Simulation summary

At the DFT (PBEsol) level, HgMg2S4Zn (P3m1) shows a volume of the conventional unit cell of 178.8 Å³ and a number of formula units Z of 1. According to r2SCAN meta-GGA, NaTl3F6 (Fm-3m) has a volume of the unit cell (40 atoms) of 675.2 Å³.